Calculated properties

At the DFT (r2SCAN) level, scandium nickel silicide (Sc2NiSi) (Amm2, No. 38) shows an energy above hull of 55 meV/atom, a cohesive energy of 5.03 eV/atom, a states at Fermi level of 0.52 per eV per atom, an unenhanced Sommerfeld coefficient of 4.92 mJ/(mol K²) and a density of 4.20 g/cm³.
At the DFT (r2SCAN) level, intermetallic Zr2CoCu (P2_1/m, No. 11) shows an energy above hull of 37 meV/atom, a cohesive energy of 5.20 eV/atom, a states at Fermi level of 0.65 per eV per atom, an unenhanced Sommerfeld coefficient of 6.16 mJ/(mol K²) and a density of 7.50 g/cm³.
According to DFT (r2SCAN), Pt2Zn (C2/m) has an energy above hull of 17 meV/atom, a cohesive energy of 4.71 eV/atom, a states at Fermi level of 0.52 per eV per atom, an unenhanced Sommerfeld coefficient of 3.69 mJ/(mol K²), a density of 17.21 g/cm³ and a formation energy with spin-orbit coupling of -0.411 eV/atom.
At the DFT (r2SCAN) level, yttrium scandium copper germanide (YScCu2Ge2) (P-3m1, No. 164) shows an energy above hull of 20 meV/atom, a cohesive energy of 4.67 eV/atom, a states at Fermi level of 0.29 per eV per atom, an unenhanced Sommerfeld coefficient of 4.08 mJ/(mol K²) and a density of 6.35 g/cm³.